With DFT-r2SCAN, we obtain for NiBaGe2 (space group Cmcm, #63) a cell volume (16 atoms) of 348.2 Å³.
With revPBE+D3, we obtain for Bi2Hg3S2Cl8 (space group C2/m) a cell volume of 795.3 Å³, a number of formula units Z of 2 and a volume per atom of 26.51 Å³.
Calculations on brookite (TiO2) with DFT-PBE yield a cell volume of 263.8 Å³ and a number of formula units Z of 8.
With DFT-r2SCAN, we obtain for Y3LuS4 (space group C2/m, #12) a cell volume of 330.2 Å³, a number of atoms in the cell of 16 and a volume per atom of 20.64 Å³.
With DFT-r2SCAN, we obtain for Al2InB2N5 (space group Imm2, #44) a cell volume of 184.1 Å³, a number of formula units Z of 2 and a volume per atom of 9.203 Å³.
With r2SCAN+rVV10, we obtain for CsPt4Si4 (space group I4/m) a cell volume (18 atoms) of 335.2 Å³.
Calculations on Ru5Cu3V (space group Imm2, #44) with MACE-MPA-0 (machine-learned potential) yield a cell volume (Z = 2) of 235.6 Å³ and a volume per atom of 13.09 Å³.
With DFT-r2SCAN, we obtain for Sn4C (space group Cmcm) a cell volume of 5078 Å³ and a number of atoms in the cell of 160.
With DFT-r2SCAN, we obtain for Sr3LaPd4 (space group P4/mmm) a cell volume (8 atoms) of 203.4 Å³.
Calculations on NiO (space group P42/mmc, #131) with DFT-HSE06 yield a cell volume of 38.77 Å³ and a number of formula units Z of 2.
Calculations on Ba2ThS4 (space group Pbam) with r2SCAN+rVV10 yield a cell volume (Z = 2) of 425.0 Å³.
With SCAN, we obtain for CdCeCsSe3 (space group Cmcm, #63) a cell volume (Z = 4) of 808.1 Å³.
Calculations on WUC2 (space group Pnma, #62) with DFT-PBE yield a cell volume (16 atoms) of 201.1 Å³.
With DFT-HSE06, we obtain for GaCdAsO (space group R3m, #160) a cell volume (hexagonal axes, Z = 3) of 235.9 Å³ and a volume per atom of 19.66 Å³.
With DFT-r2SCAN, we obtain for Au3GdO6 (space group I41/a, #88) a cell volume (80 atoms) of 1102 Å³ and a volume per atom of 13.78 Å³.
Calculations on Ni3RuGeSi3 (space group R3, #146) with MACE-MPA-0 (machine-learned potential) yield a cell volume (hexagonal axes) of 290.5 Å³, a number of formula units Z of 3 and a volume per atom of 12.10 Å³.
Calculations on CuDyPbSe3 (space group Pnma, #62) with DFT-r2SCAN yield a cell volume (24 atoms) of 582.2 Å³.
With PET-OMat-S+D3(BJ) (machine-learned potential), we obtain for Al4SbAs2P (space group P-42m) a cell volume (8 atoms) of 188.6 Å³ and a volume per atom of 23.58 Å³.
Calculations on Pd4CoMn2 (space group P2/m, #10) with DFT-r2SCAN yield a cell volume of 401.8 Å³ and a number of atoms in the cell of 28.
With DFT-PBEsol, we obtain for Zn3CdO4 (space group P3m1, #156) a cell volume of 102.8 Å³ and a number of formula units Z of 1.
Calculations on Sn3S2Se (space group P-3m1, #164) with DFT (LDA) yield a cell volume (6 atoms) of 142.9 Å³.
With DFT-PBE, we obtain for 4H-RuBaO3 a cell volume (20 atoms) of 276.8 Å³.
Calculations on TiS2 (space group R-3m, #166) with r2SCAN+D3(BJ) yield a cell volume (hexagonal axes, 9 atoms) of 177.3 Å³.
With r2SCAN+U, we obtain for MnY3O6 (space group Ibca, #73) a cell volume (80 atoms) of 1115 Å³ and a volume per atom of 13.94 Å³.
With DFT-PBE, we obtain for Au5Sb (space group R32, #155) a cell volume (hexagonal axes, 18 atoms) of 345.8 Å³.
Calculations on InGa4P2As3 (space group Imm2) with DFT-PBEsol yield a cell volume (20 atoms) of 451.5 Å³.
With DFT-PBEsol, we obtain for GaAu2 (space group I4/mmm, #139) a cell volume (Z = 2) of 100.1 Å³.
Calculations on Pb2Sn2S3Se (space group Pmmm, #47) with HISS+SOC yield a cell volume (8 atoms) of 207.7 Å³.
With DFT-r2SCAN, we obtain for Os3VB8 (space group P63/mmc, #194) a cell volume of 211.7 Å³ and a number of atoms in the cell of 24.
Calculations on CdSbBr (space group P21/m) with optB88-vdW yield a cell volume of 194.2 Å³ and a number of atoms in the cell of 6.
Calculations on Ni8Cr12V3B6 (space group Fm-3m, #225) with DFT-PBE yield a cell volume (Z = 4) of 1203 Å³ and a volume per atom of 10.37 Å³.
Calculations on Mo2CaSrO8 (space group I-4, #82) with SevenNet-l3i5 (machine-learned potential) yield a cell volume (24 atoms) of 346.9 Å³ and a volume per atom of 14.45 Å³.